In2ZrBr2I4 (space group C2/m) was studied in HSE, where its volume equals 40.5 Å³/atom.
Within r²SCAN, Sn$_2$Ir$_2$Ba$_2$B (space group C2/m) is found to have an elastic constant (C44) of 26.2 GPa, an elastic constant (C55) of 18.6 GPa, an elastic constant (C66) of 21.5 GPa, an elastic constant (C15) of -2.6 GPa, an elastic constant (C25) of 3.1 GPa and an elastic constant (C35) of -12.3 GPa.
Ce2AuO2 (space group I4/mmm) was studied in r²SCAN (remark: the magnetic order is undecided), where its largest atomic moment equals 0.88 μB, its magnetisation equals 0.24 T, its size of the spin polarisation at Fermi level equals 48 % and its lead of parallel spins over the best other order equals 1 meV per magnetic atom.
Cr$_2$Nb$_2$C$_3$ (space group C2/m) was studied in r²SCAN, where its quadrupole coupling size (Cr) equals 14.1 MHz and its highest NQR line (Cr) equals 7.16 MHz.